According to r2SCAN+U+rVV10, Sr₃Cu₂O₄I₂ in #139 has a Bader partial charge averaged over Sr sites of 1.55 e, a Bader partial charge averaged over Cu sites of 1.01 e, a Bader partial charge averaged over O sites of -1.31 e and a Bader partial charge averaged over I sites of -0.73 e. At the r²SCAN level, Ca₂CoRh₂Ir₂B₄ in #69 shows a Bader partial charge averaged over Ca sites of 1.40 e, a Bader partial charge averaged over Co sites of -0.15 e, a Bader partial charge averaged over Rh sites of -0.37 e, a Bader partial charge averaged over Ir sites of -0.81 e and a Bader partial charge averaged over B sites of -0.07 e. According to r²SCAN, ScCu3Zn6 in P21/c has a Bader partial charge averaged over Sc sites of 1.57 e, a Bader partial charge averaged over Cu sites of -0.41 e and a Bader partial charge averaged over Zn sites of -0.06 e. According to r2SCAN+rVV10, Bi₂HgO₄ in #12 has a Bader partial charge averaged over Bi sites of 1.89 e, a Bader partial charge averaged over Hg sites of 0.94 e and a Bader partial charge averaged over O sites of -1.18 e. According to r2SCAN+rVV10, Ba₂PH in #14 has a Bader partial charge averaged over Ba sites of 1.32 e, a Bader partial charge averaged over P sites of -1.89 e and a Bader partial charge averaged over H sites of -0.75 e. According to r2SCAN+rVV10, Na₃LaI₆ in #5 has a Bader partial charge averaged over Na sites of 0.87 e, a Bader partial charge averaged over La sites of 1.89 e and a Bader partial charge averaged over I sites of -0.75 e. According to r²SCAN, Ca2Mg2GeSi in P-6m2 has a Bader partial charge averaged over Ca sites of 1.34 e, a Bader partial charge averaged over Mg sites of 1.44 e, a Bader partial charge averaged over Ge sites of -2.76 e and a Bader partial charge averaged over Si sites of -2.80 e. According to r²SCAN, Ti₃NbPt₁₂ in #123 has a Bader partial charge averaged over Ti sites of 1.69 e, a Bader partial charge averaged over Nb sites of 1.70 e and a Bader partial charge averaged over Pt sites of -0.56 e. At the r2SCAN+U level, NaFe(TeO₃)₂ in #61 shows a Bader partial charge averaged over Na sites of 0.90 e, a Bader partial charge averaged over Fe sites of 1.97 e, a Bader partial charge averaged over Te sites of 2.36 e and a Bader partial charge averaged over O sites of -1.26 e. According to r²SCAN, TaVC in #156 has a Bader partial charge averaged over Ta sites of 0.92 e, a Bader partial charge averaged over V sites of 0.97 e and a Bader partial charge averaged over C sites of -1.88 e. At the r²SCAN level, Bi₄V₂O₁₁ in #1 shows a Bader partial charge averaged over Bi sites of 2.01 e, a Bader partial charge averaged over V sites of 2.27 e and a Bader partial charge averaged over O sites of -1.14 e. According to r²SCAN, Ca₃CrTa₃N₈ in #166 has a Bader partial charge averaged over Ca sites of 1.46 e, a Bader partial charge averaged over Cr sites of 1.57 e, a Bader partial charge averaged over Ta sites of 2.58 e and a Bader partial charge averaged over N sites of -1.71 e. According to r²SCAN, CaPdBN in P4/nmm has a Bader partial charge averaged over Ca sites of 1.52 e, a Bader partial charge averaged over Pd sites of -0.39 e, a Bader partial charge averaged over B sites of 1.00 e and a Bader partial charge averaged over N sites of -2.13 e. According to r²SCAN, V2CoIr in P4/mmm has a Bader partial charge averaged over V sites of 1.02 e, a Bader partial charge averaged over Co sites of -0.44 e and a Bader partial charge averaged over Ir sites of -1.60 e. At the r²SCAN level, Er₃Ga₂ in #140 shows a Bader partial charge averaged over Er sites of 1.33 e and a Bader partial charge averaged over Ga sites of -2.00 e. At the r²SCAN level, V12Fe3Co in Pmmm shows a Bader partial charge averaged over V sites of 0.50 e, a Bader partial charge averaged over Fe sites of -1.47 e and a Bader partial charge averaged over Co sites of -1.61 e. At the r²SCAN level, Ca₂AgAl in #11 shows a Bader partial charge averaged over Ca sites of 1.34 e, a Bader partial charge averaged over Ag sites of -1.84 e and a Bader partial charge averaged over Al sites of -0.83 e. According to r²SCAN, CaCd₂F₆ in #136 has a Bader partial charge averaged over Ca sites of 1.69 e, a Bader partial charge averaged over Cd sites of 1.52 e and a Bader partial charge averaged over F sites of -0.79 e. At the r²SCAN level, La₂NiAg₂ in #12 shows a Bader partial charge averaged over La sites of 1.36 e, a Bader partial charge averaged over Ni sites of -0.81 e and a Bader partial charge averaged over Ag sites of -0.95 e. According to r2SCAN+rVV10, K₃LuAs₂ in #72 has a Bader partial charge averaged over K sites of 0.75 e, a Bader partial charge averaged over Lu sites of 1.63 e and a Bader partial charge averaged over As sites of -1.94 e. At the r²SCAN level, MgZnGeO4 in Imma shows a Bader partial charge averaged over Mg sites of 1.76 e, a Bader partial charge averaged over Zn sites of 1.37 e, a Bader partial charge averaged over Ge sites of 2.45 e and a Bader partial charge averaged over O sites of -1.40 e. At the r²SCAN level, Y₃CoB₇ in #63 shows a Bader partial charge averaged over Y sites of 1.62 e, a Bader partial charge averaged over Co sites of 0.23 e and a Bader partial charge averaged over B sites of -0.73 e. At the r2SCAN+rVV10 level, C₁₆H₁₃NO₂ in #2 shows a Bader partial charge averaged over C sites of 0.17 e, a Bader partial charge averaged over H sites of 0.06 e, a Bader partial charge averaged over O sites of -1.12 e and a Bader partial charge averaged over N sites of -1.21 e. According to r2SCAN+rVV10, PbIn₂Br₆ in #146 has a Bader partial charge averaged over Pb sites of 1.23 e, a Bader partial charge averaged over In sites of 1.14 e and a Bader partial charge averaged over Br sites of -0.58 e. According to r²SCAN, CaPd₄Sn₆ in #121 has a Bader partial charge averaged over Ca sites of 1.42 e, a Bader partial charge averaged over Pd sites of -0.75 e and a Bader partial charge averaged over Sn sites of 0.27 e. According to r²SCAN, Ba₂Sr₂In₃ in #166 has a Bader partial charge averaged over Ba sites of 1.05 e, a Bader partial charge averaged over Sr sites of 1.25 e and a Bader partial charge averaged over In sites of -1.53 e. According to r2SCAN+rVV10, hexagonal Rb3Sb in P63/mmc has a Bader partial charge averaged over Rb sites of 0.67 e and a Bader partial charge averaged over Sb sites of -2.02 e. At the r2SCAN+rVV10 level, Sr₄BiAs₂ in #122 shows a Bader partial charge averaged over Sr sites of 1.37 e, a Bader partial charge averaged over Bi sites of -1.70 e and a Bader partial charge averaged over As sites of -1.89 e. At the r2SCAN+rVV10 level, KLiPuSe3 in Cmcm shows a Bader partial charge averaged over K sites of 0.83 e, a Bader partial charge averaged over Li sites of 0.86 e, a Bader partial charge averaged over Pu sites of 1.82 e and a Bader partial charge averaged over Se sites of -1.17 e. At the r2SCAN+rVV10 level, C12H6O4·2H2O in P-1 shows a Bader partial charge averaged over C sites of 0.26 e, a Bader partial charge averaged over H sites of 0.43 e and a Bader partial charge averaged over O sites of -1.24 e. According to r²SCAN, BaRh2IrGa4 in R-3m has a Bader partial charge averaged over Ba sites of 1.18 e, a Bader partial charge averaged over Rh sites of -0.81 e, a Bader partial charge averaged over Ir sites of -0.96 e and a Bader partial charge averaged over Ga sites of 0.35 e. According to r²SCAN, LiCo₅Al₆ in #65 has a Bader partial charge averaged over Li sites of 0.81 e, a Bader partial charge averaged over Co sites of -2.28 e and a Bader partial charge averaged over Al sites of 1.77 e.